Computed values

When electron carriers in orthorhombic GaAlN2 (Pmc2_1, No. 26) is calculated with PBEsol on HSE06 bands, the conductivity effective mass along a at 300 K is 0.26 m_e, the 300 K effective mass for conductivity in the b direction is 0.29 m_e and the c-axis conductivity mass at 300 K is 0.26 m_e.
We ran PBEsol on HSE06 bands+SOC on holes in alpha-Al2O3 (R-3c) and found that its conductivity effective mass along a at 300 K is 4.4 m_e and its c-axis conductivity mass at 300 K is 2.5 m_e.